BaCrS2 [P4/nmm, tetragonal] | r2SCAN | cell volume (Z = 2): 195.0 Å³ | volume per atom: 24.37 Å³
KS [P-62m, hexagonal] | PBEsol | cell volume: 354.8 Å³ | number of atoms in the cell: 12
ZrAgAu4 [F-43m, cubic] | EAM (force field) | cell volume (Z = 4): 449.8 Å³
Zr3MoPt2Si3 [Amm2, orthorhombic] | r²SCAN+D3(BJ) | cell volume: 292.9 Å³ | number of formula units Z: 2
Al2BAs3 [P3m1, trigonal] | PET-OMat-S (machine-learned potential) | cell volume: 122.4 Å³ | number of formula units Z: 1 | volume per atom: 20.40 Å³
CaGe3Se4 [P1, triclinic] | B3LYP | cell volume: 224.6 Å³ | number of atoms in the cell: 8 | volume per atom: 28.07 Å³
CaY2CrO6 [R-3, rhombohedral] | PET-OMat-S (machine-learned potential) | cell volume (hexagonal axes, Z = 3): 393.0 Å³
Fr2CaZnI6 [P-3m1, trigonal] | PBEsol | cell volume (10 atoms): 411.8 Å³
Pb4AsSbBr2 [P2/m] | r²SCAN+rVV10+SOC | cell volume (Z = 1): 252.8 Å³ | volume per atom: 31.60 Å³
Mn2FeCo2Ni7 [Pm] | r2SCAN | cell volume: 133.9 Å³ | number of formula units Z: 1 | volume per atom: 11.16 Å³
Cd5S4Se [R3m, rhombohedral] | Stillinger-Weber (force field) | cell volume (hexagonal axes): 761.6 Å³ | number of formula units Z: 3 | volume per atom: 25.39 Å³
RuGe [Pm-3m] | r2SCAN | cell volume (2 atoms): 27.28 Å³